Zr$_4$Se$_5$S (C2/m)
functional: DFT-r2SCAN
interband ε2 (0.5 eV): 6.9
interband ε2 (0.75 eV): 0.99
interband ε2 (1 eV): 1.4
interband ε2 (1.25 eV): 12
interband ε2 (1.5 eV): 21
interband ε2 (2 eV): 18

C$_2$H$_5$Cl$_3$O (Pca2$_1$)
functional: r2SCAN+rVV10
vibrational free energy (50 K): 182 meV/atom
vibrational free energy (100 K): 179 meV/atom
vibrational free energy (200 K): 166 meV/atom
vibrational free energy (298 K): 149 meV/atom
vibrational free energy (600 K): 72 meV/atom
vibrational free energy (1000 K): -71 meV/atom

MoAu$_3$ (I4/mmm)
functional: SevenNet-0 (machine-learned potential)
lowest optical phonon at the zone centre (negative if imaginary): 41.33 cm⁻¹

MgNi$_4$O$_8$ (R$\bar{3}$m)
functional: r2SCAN+U
bulk modulus: 127 GPa

SrV$_2$PdS$_8$ (P$\bar{3}$)
functional: LDA+U
lowest optical phonon at the zone centre (negative if imaginary): 51.90 cm⁻¹

BeCdGe2As4 (I-4), (001) surface, ending in half a plane of As over BeGe, from the bulk band edges
functional: DFT-r2SCAN
surface ionization energy: 5.28 eV

BiPtAlSe4 (C2/m, #12)
functional: r2SCAN+rVV10
formation energy: -0.59 eV/atom

ScHfNi$_4$Ga$_2$ (P$\bar{6}$m2)
functional: DFT-r2SCAN
field gradient Vzz (Sc): -2.62 ×10²¹ V/m²
field gradient's asymmetry (Sc): 0.00
quadrupole coupling size (Sc): 13.9 MHz
highest NQR line (Sc): 2.98 MHz
field gradient Vzz (Hf): -12.0 ×10²¹ V/m²
field gradient's asymmetry (Hf): 0.00